| Crystal | Symmetry | System | Theory | Result |
|---|---|---|---|---|
| Ti4Zn3Ga | Pmmm | - | r2SCAN meta-GGA | principal component of the electric field gradient at the gallium site -6.77 ×10²¹ V/m²; (Vxx − Vyy)/Vzz at the Ga site 0.03; unsigned quadrupole coupling constant (QCC) of Ga 28.0 MHz; highest NQR transition frequency for Ga 14.0 MHz |
| Pd₇Sc₄Ge₆ | Im-3m, No. 229 | - | r2SCAN meta-GGA | Pd–Ge nearest-neighbor distance 2.57 Å; Sc–Pd nearest-neighbor distance 2.92 Å |
| LN-type SnZnO₃ | - | Al on the Sn site (AlSn) | HSE06 hybrid DFT | E(0/+) - E_VBM 0.36 eV; E_CBM - E(0/+) 2.78 eV; E(-/0) - E_VBM 0.77 eV; E_CBM - E(-/0) 2.37 eV |
| Ni₉ScY₂ | R-3m, No. 166 | - | r2SCAN meta-GGA | formation energy from the elements -0.3 eV/atom |
| PdNi₃Ti₂HfAs₄ | Pm, No. 6 | - | r2SCAN meta-GGA | n(Hf 5d) per atom summed over filled states 3.2; EF-referenced center of mass of the occupied Hf 5d partial DOS -3.41 eV; n(Ti 3d) per atom summed over filled states 2.9; EF-referenced center of mass of the occupied Ti 3d partial DOS -2.31 eV; n(Ni 3d) per atom summed over filled states 8.9; EF-referenced center of mass of the occupied Ni 3d partial DOS -2.36 eV |
| Sr₃Ba₃As₄P₂ | P-62m, No. 189 | - | r²SCAN and r²SCAN+rVV10 | ordinary refractive index 2.496; refractive index for light polarized along the c axis 2.983 |
| Ag₇MgSr₂ | P-4m2, No. 115 | - | r2SCAN meta-GGA | compression modulus 53 GPa |
| FeLiF₄ | C2/c, No. 15 | - | r²SCAN+U | compression modulus 39 GPa |
| La5Co2Ag | I4/mcm | - | r2SCAN meta-GGA | n(Ag 4d) per atom summed over filled states 9.7; EF-referenced center of mass of the occupied Ag 4d partial DOS -5.04 eV |
| ZnCd₂MgO₄ | Amm2, No. 38 | - | GGA-PBEsol | lowest zone-center optical phonon frequency (negative if imaginary) 53.53 1/cm; mean κ_lat (T = 300 K) 14.59 W/m-K; isotropic average of the lattice thermal conductivity tensor at 300 K in the absence of isotopic disorder 15.30 W/m-K |
| hohmannite (Fe2O(SO4)2·8H2O) | P-1 | - | r²SCAN+U+rVV10 | formation energy from the elements -1.3 eV/atom |
| AlPt₈ | I4/mmm, No. 139 | -3% uniaxial strain parallel to [001] | OFR2 | atomic volume 15 Å3/atom |